DFT results

crystal  space group  theory  DOS at the Fermi level [per eV per atom]
HfZr2Au6  #12  r²SCAN  0.46
Hf2MoAl  Fm-3m  r²SCAN  0.56
ScNi2RuB  #123  r²SCAN  0.11
CoNiSi  #62  r²SCAN  0.43
Sr3Ag2Bi3  #63  r²SCAN+rVV10  0.30
LiSr2Ge3  #58  r²SCAN  0.18
Ca2Rh4CuSb3  P-4m2  r²SCAN  0.55
Laves phase CsBi2  #227  r²SCAN+rVV10  0.43
MgZrGa2  #123  r²SCAN  0.27
YNiRu2Ga4  #166  r²SCAN  0.54
La2IrPdP2  #187  r²SCAN  0.35
Pd15Cu4Au  #123  r²SCAN  1.09
Sc8CoGa3  #186  r²SCAN  0.13
Cu4TeSe3  #31  r²SCAN  0.70
Y2Pd3CuAl4  #115  r²SCAN  0.61
Tb2Rh3Sn5  #36  r²SCAN  0.40